Calculated properties

[LDA] tetragonal W2FeB2 (P4/mbm, No. 127) (remark: doubtful: it includes the strain energy of another functional's geometry): formation energy = -0.4 eV per atom
[SCAN+rVV10] tetragonal Pt8Ge (I4/mmm, No. 139) (remark: doubtful: it includes the strain energy of another functional's geometry): formation energy = -0.1 eV per atom
[r²SCAN] rhombohedral Pt2In14Ga3O8F15 (R-3, No. 148): formation energy = -2.1 eV per atom
[r2SCAN+rVV10] rhombohedral GdHBrF (R-3m, No. 166): formation energy = -2.4 eV per atom